{"compound": "AlZn6Ag2", "space_group": "C2/c", "method": "r2SCAN meta-GGA", "average QTAIM atomic volume of Ag [Å³]": 19.6, "average QTAIM atomic volume of Zn [Å³]": 15.2, "average QTAIM atomic volume of Al [Å³]": 10.7}
{"compound": "CuWTa2", "space_group": "P4/mmm", "method": "r2SCAN meta-GGA", "elastic stiffness constant C11 [GPa]": 313, "elastic stiffness constant C12 [GPa]": 208, "elastic stiffness constant C13 [GPa]": 157, "elastic stiffness constant C33 [GPa]": 313, "elastic stiffness constant C44 [GPa]": 49.9, "elastic stiffness constant C66 [GPa]": 58.7}
{"compound": "Ru5Nb3B2", "space_group": "P4/mbm", "method": "r2SCAN meta-GGA", "phonon energy at 50% accumulation of the 77 K electrical resistivity [meV]": 12}
{"compound": "Sc5Pd9Si7", "space_group": "P-6", "method": "r2SCAN meta-GGA", "CIELAB lightness L*": 78, "CIE 1976 a* coordinate": 0.00, "b* (CIELAB color)": 6, "chroma C*": 6}
{"compound": "Sr2Cu2CoO2Se2", "space_group": "I4/mmm", "system": "Mg substituting for Cu, 1 in 8", "method": "r2SCAN meta-GGA", "mean density of states in a window of roughly ±0.4 eV centred on EF [states/eV per atom]": 0.135, "near-EF spin polarization [%]": -47.16, "M_tot per cell [μ_B]": 8.139, "largest on-site spin moment [μ_B]": 2.355}
{"compound": "MgO", "space_group": "Fm-3m", "system": "B on Mg's site", "method": "HSE06 hybrid DFT", "zero-phonon line (ZPL) for hole capture at q = 0 [eV]": 5.66, "relaxation energy for hole capture in charge state 0 [eV]": 1.97, "PL peak position for radiative hole capture by the 0 charge state [eV]": 3.69, "spectral width of the emission at T = 300 K (h⁺ capture, initial q = 0) [eV]": 1.00}
{"compound": "pyrite platinum diphosphide", "system": "substitutional Se on the P site (SeP)", "method": "r2SCAN with HSE06 band edges", "remark": "further charges may be stable", "(+1/0) level relative to the valence band maximum [eV]": 1.55, "(+1/0) level's depth below the conduction band minimum [eV]": 0.13}
{"compound": "AuF (gold(I) fluoride)", "space_group": "Pnma", "system": "at a temperature of 600 K", "method": "r2SCAN+rVV10", "median group velocity of heat-carrying phonons along the direction of highest thermal conductivity [km/s]": 1.8, "τ_median of heat carriers along the axis of largest κ [ps]": 4.8}
{"compound": "NaCdGaTe3", "space_group": "Cm", "method": "r2SCAN meta-GGA", "softest optical mode frequency at q = 0 (negative if unstable) [cm^-1]": 22.46}
{"compound": "rock salt yttrium nitride", "space_group": "Fm-3m", "system": "interstitial Li atom (Li_i)", "method": "r2SCAN with HSE06 band edges", "(+1/0) level relative to the valence band maximum [eV]": 1.10, "(+1/0) level's depth below the conduction band minimum [eV]": 0.00}
{"compound": "Cr11K3S18", "space_group": "C2/m", "method": "r2SCAN and PBEsol+U", "frequency of the most intense IR-active phonon [cm^-1]": 305, "intensity of the strongest IR band [km/mol]": 915, "combined IR intensity of all vibrational modes [km/mol]": 9906, "ωLO,max [cm^-1]": 398}
{"compound": "Sb2TeS2", "space_group": "R3m", "method": "r2SCAN+rVV10", "in-plane electron effective mass m*ab [m₀]": 0.40, "electron effective mass along [001] [m₀]": 0.99}